First-principles data

r2SCAN meta-GGA predicts that Ag1 Al1 Sn1 Te4 (I-4, No. 82) has a conventional cell volume (Z = 2) of 475.2 Å³.

MACE-MPA-0 (machine-learned potential) predicts that Pd6 Ta1 Zn1 (P4/mmm, No. 123) has a unit cell volume of 122.9 Å³, a number of atoms in the cell of 8 and a volume per atom of 15.36 Å³.

DFT-LDA predicts that Pt2CuAl (I4/mmm) has a unit cell volume (8 atoms) of 107.1 Å³.

DFT (PBEsol) predicts that Ba2 F8 Si1 (C2/m, No. 12) has a unit cell volume of 359.5 Å³, a number of formula units Z of 2 and a volume per atom of 16.34 Å³.

HSE06 hybrid DFT predicts that SnSi2Ge (Cm) has a volume of the conventional unit cell of 385.4 Å³ and a number of formula units Z of 4.

r2SCAN+rVV10 predicts that Al2 Ge2 O5 (P-3m1, No. 164) has a volume of the unit cell of 97.56 Å³, a number of atoms in the cell of 9 and a volume per atom of 10.84 Å³.

PET-OMat-S (machine-learned potential) predicts that H1 In1 O2 (Pmn2_1, No. 31) has a unit cell volume (Z = 2) of 83.54 Å³ and a volume per atom of 10.44 Å³.

HSE06 hybrid DFT predicts that Al1 Ga2 In2 N7 Sc2 (Cm, No. 8) has a unit-cell volume of 302.5 Å³, a number of atoms in the cell of 28 and a volume per atom of 10.81 Å³.

r2SCAN meta-GGA predicts that O10 V3 W1 (Pm, No. 6) has a conventional cell volume of 175.1 Å³ and a number of formula units Z of 1.

r2SCAN+rVV10 gives K2Cu3S3 (P-62m) a cell volume V (8 atoms) of 186.9 Å³.

MS2 predicts that Si1 Ti1 (P4/mmm, No. 123) has a conventional cell volume (Z = 1) of 28.58 Å³.

PBE+D3(BJ) predicts that Janus PtSSe has a cell volume V (3 atoms) of 54.99 Å³ and a volume per atom of 18.33 Å³.

PET-MAD-S 1.6 (machine-learned potential) gives delta-AuSn (P6_3/mmc, No. 194) a volume of the conventional unit cell of 91.89 Å³ and a number of formula units Z of 2.

r2SCAN+rVV10 predicts that As1 Cu1 Mo1 S1 (R3m, No. 160) has a volume of the conventional unit cell (hexagonal axes) of 194.5 Å³ and a number of atoms in the cell of 12.

HSE06 hybrid DFT predicts that Pt1 Sn2 (I4/mcm, No. 140) has a conventional cell volume of 250.9 Å³, a number of atoms in the cell of 12 and a volume per atom of 20.91 Å³.

r2SCAN meta-GGA gives Cu1 Ta1 Zr1 (P4/nmm, No. 129) a unit-cell volume of 105.0 Å³ and a number of atoms in the cell of 6.

r2SCAN meta-GGA predicts that omega-Ti has a unit-cell volume of 51.05 Å³, a number of atoms in the cell of 3 and a volume per atom of 17.02 Å³.

HSE12s gives VCo2Ge (Fm-3m) (remark: doubtful) a unit cell volume of 210.9 Å³, a number of atoms in the cell of 16 and a volume per atom of 13.18 Å³.

r2SCAN meta-GGA predicts that Na3 Pu3 S8 Te1 (R-3m, No. 166) has a unit cell volume (hexagonal axes, 45 atoms) of 1130 Å³.

DFT (PBEsol) gives Hf2 K1 La1 O6 (P4/mmm, No. 123) a unit cell volume (10 atoms) of 135.5 Å³.

PET-OMat-S (machine-learned potential) predicts that As3 Br3 Ca2 Si2 (Cm, No. 8) has a cell volume of 570.0 Å³ and a number of atoms in the cell of 20.

vdW-DF-C09 gives Au1 Cd1 Y4 Zn2 (Pmm2, No. 25) a unit cell volume of 178.5 Å³, a number of formula units Z of 1 and a volume per atom of 22.31 Å³.

r2SCAN meta-GGA gives K2 O4 W1 (C2/m, No. 12) a cell volume V (Z = 4) of 513.2 Å³ and a volume per atom of 18.33 Å³.

DFT (PBEsol) predicts that ThCu2Pb2 (P4/nmm) has a unit cell volume (10 atoms) of 216.4 Å³.

rev-vdW-DF2 predicts that As2 Ge1 K2 (Ibam, No. 72) has a cell volume V (Z = 4) of 612.4 Å³.

DFT (PBEsol) predicts that Mn3 V5 (P4/mmm, No. 123) has a conventional cell volume (8 atoms) of 94.22 Å³.

vdW-DF3-opt2 gives Ca2CdCuGa6 (C222) a cell volume V of 388.1 Å³ and a number of atoms in the cell of 20.

PBE+D3 predicts that rhombohedral S (R-3) has a cell volume (hexagonal axes) of 404.3 Å³, a number of atoms in the cell of 18 and a volume per atom of 22.46 Å³.

SCAN+rVV10 gives Rb1 S1 Tl1 (P3m1, No. 156) a unit-cell volume (3 atoms) of 99.63 Å³.

r2SCAN+rVV10 predicts that C15H15NO4S (P-1, No. 2) has a cell volume V of 681.8 Å³, a number of formula units Z of 2 and a volume per atom of 9.470 Å³.

MACE-MPA-0 (machine-learned potential) gives Cl1 F1 O1 Pb2 (Cmme, No. 67) a unit-cell volume of 446.4 Å³, a number of formula units Z of 4 and a volume per atom of 22.32 Å³.

DFT-LDA predicts that S2 Te1 Y2 (Immm, No. 71) has a cell volume of 282.2 Å³ and a number of atoms in the cell of 10.